According to r2SCAN, tetragonal Zr8RhPd3 in P4/mmm, no. 123 has a superconducting energy gap of 0.14 meV, a relative spread of SC gap values of 80 %, a superconducting London penetration depth of 60 nm, a superconducting coherence length of 430 nm, an electronic heat capacity coefficient renormalised by electron-phonon coupling of 29 mJ/(K² mol of formula units) and a D(EF) including both spins of 0.68 per eV per atom. According to r2SCAN, hexagonal MgRh6P4 in P-6m2, no. 187 has a superconducting energy gap of 0.18 meV, a relative spread of SC gap values of 50 %, a superconducting London penetration depth of 95 nm, a superconducting coherence length of 250 nm, an electronic heat capacity coefficient renormalised by electron-phonon coupling of 14 mJ/(K² mol of formula units) and a D(EF) including both spins of 0.35 per eV per atom. At the PBEsol with spin–orbit coupling level, TaNbC2 in P4/mmm shows a superconducting energy gap of 1.5 meV, a relative spread of SC gap values of 26 %, a superconducting London penetration depth of 34 nm, a superconducting coherence length of 69 nm, an electronic heat capacity coefficient renormalised by electron-phonon coupling of 5.6 mJ/(K² mol of formula units) and a D(EF) including both spins of 0.33 per eV per atom. According to PBEsol with spin–orbit coupling, rhombohedral Bi3Se4 in R-3m, no. 166 has a superconducting energy gap of 0.37 meV, a relative spread of SC gap values of 19 %, a superconducting London penetration depth of 85 nm, a superconducting coherence length of 170 nm, an electronic heat capacity coefficient renormalised by electron-phonon coupling of 11 mJ/(K² mol of formula units) and a D(EF) including both spins of 0.38 per eV per atom. According to r2SCAN, monoclinic Mg2Pd2Ga3 in C2/m, no. 12 has a superconducting energy gap of 0.038 meV, a superconducting London penetration depth of 42 nm, a superconducting coherence length of 3500 nm, an electronic heat capacity coefficient renormalised by electron-phonon coupling of 5.9 mJ/(K² mol of formula units), a D(EF) including both spins of 0.26 per eV per atom and a free-carrier plasma frequency of 5.6 eV. According to r2SCAN, BaGe6 in Cmcm has a superconducting energy gap of 0.40 meV, a relative spread of SC gap values of 36 %, a superconducting London penetration depth of 57 nm, a superconducting coherence length of 220 nm, an electronic heat capacity coefficient renormalised by electron-phonon coupling of 9.6 mJ/(K² mol of formula units) and a D(EF) including both spins of 0.35 per eV per atom. At the PBEsol with spin–orbit coupling level, rhombohedral Pt3Sn4 in R-3m, no. 166 shows a superconducting energy gap of 0.064 meV, a superconducting London penetration depth of 42 nm, a superconducting coherence length of 1900 nm, an electronic heat capacity coefficient renormalised by electron-phonon coupling of 8.4 mJ/(K² mol of formula units), a D(EF) including both spins of 0.35 per eV per atom and a free-carrier plasma frequency of 5.7 eV. At the PBEsol with spin–orbit coupling level, tetragonal TiTaC2 in P4/mmm, no. 123 shows a superconducting energy gap of 0.30 meV, a relative spread of SC gap values of 52 %, a superconducting London penetration depth of 39 nm, a superconducting coherence length of 340 nm, an electronic heat capacity coefficient renormalised by electron-phonon coupling of 4.1 mJ/(K² mol of formula units) and a D(EF) including both spins of 0.29 per eV per atom.